In$_3$Al$_2$BAs$_6$ [Cm]; r²SCAN; unit cell volume 572.6 Å³; number of atoms in the cell 24
Au$_2$Cu$_2$Sn [P4/mbm]; PET-OMat-S (machine-learned potential); unit cell volume 169.5 Å³; number of atoms in the cell 10; volume per atom 16.95 Å³
CoNi$_2$AlSi$_5$ [C2/c]; r²SCAN; unit cell volume 468.4 Å³; number of formula units Z 4; volume per atom 13.01 Å³
CuGaGe$_2$P$_4$ [I$\bar{4}$]; HSE06; unit cell volume (Z = 2) 311.7 Å³
YFe$_4$Si$_2$ [P4$_2$/mnm]; PBEsol; unit cell volume 180.5 Å³; number of formula units Z 2; volume per atom 12.89 Å³
Ti6Ga2O [Fm-3m]; r²SCAN; unit cell volume (Z = 4) 530.3 Å³; volume per atom 14.73 Å³
CsSbI6 [R-3m]; HSE06; unit cell volume (hexagonal axes) 1121 Å³; number of formula units Z 3; volume per atom 46.70 Å³
Rb$_3$Sb$_2$Br$_9$ [P$\bar{3}$c1]; r2SCAN+rVV10; unit cell volume 1001 Å³; number of formula units Z 2
CdHeO6V2 [No. 12]; r2SCAN+rVV10; unit cell volume (Z = 2) 256.0 Å³
HfTiSiGe [Pm]; PBEsol; unit cell volume (8 atoms) 129.4 Å³
cubic germanium telluride; PBE; unit cell volume (8 atoms) 216.2 Å³
CaMg$_3$ScO$_4$N [R3m]; r²SCAN; unit cell volume (hexagonal axes, Z = 3) 321.3 Å³; volume per atom 10.71 Å³
SrLa$_5$Bi$_6$ [C2/m]; r2SCAN+rVV10; unit cell volume (24 atoms) 882.0 Å³; volume per atom 36.75 Å³
fluorite-type AuIn$_2$; r²SCAN; unit cell volume (12 atoms) 283.9 Å³
Ba$_2$Zn$_2$Sn [C2/c]; r²SCAN; unit cell volume (20 atoms) 613.3 Å³
TiReO5(CN) [Cm, no. 8]; r2SCAN+rVV10; unit cell volume 259.6 Å³; number of atoms in the cell 18
HfZrO$_4$ (HZO) [P2$_1$/m]; PET-OMAD-S (machine-learned potential); unit cell volume (12 atoms) 131.7 Å³
W4Mn3 [R-3m]; SevenNet-0 (machine-learned potential); unit cell volume (hexagonal axes, Z = 3) 306.3 Å³; volume per atom 14.58 Å³
LaSb2B2N [I4/mmm]; r²SCAN; unit cell volume 223.7 Å³; number of formula units Z 2; volume per atom 18.64 Å³
Sb$_2$GeO$_5$ [Cmc2$_1$]; r²SCAN; unit cell volume 459.3 Å³; number of formula units Z 4; volume per atom 14.35 Å³
Sr$_2$AlNbO$_6$ (strontium aluminum niobate) [Fm$\bar{3}$m]; r²SCAN; unit cell volume (40 atoms) 472.6 Å³
Li2CN2 [I4/mmm]; r²SCAN; unit cell volume 116.9 Å³; number of formula units Z 2; volume per atom 11.69 Å³
LiLuC$_2$O$_6$ [R$\bar{3}$]; LDA; unit cell volume (hexagonal axes) 295.9 Å³; number of formula units Z 3
HfTiW$_{14}$ [Cmmm]; r²SCAN; unit cell volume (32 atoms) 515.5 Å³; volume per atom 16.11 Å³